DFT results

We ran DFT-LDA on CaLaAgCu (F-43m) and found that its lowest Γ-point phonon frequency excluding acoustic modes (imaginary reported as negative) is 63.12 1/cm.
When FeRh2In (P4/mmm) (under 9 GPa) is calculated with HSE, the lowest Γ-point phonon frequency excluding acoustic modes (imaginary reported as negative) is 145.6 1/cm.
We ran SevenNet-0 (machine-learned potential) on In6P4SbAs (Cm) (-3% (010) biaxial strain) and found that its lowest Γ-point phonon frequency excluding acoustic modes (imaginary reported as negative) is 38.92 1/cm.
We ran SevenNet-0 (machine-learned potential) on infinite-layer CaCuO2 and found that its lowest Γ-point phonon frequency excluding acoustic modes (imaginary reported as negative) is 112.9 1/cm.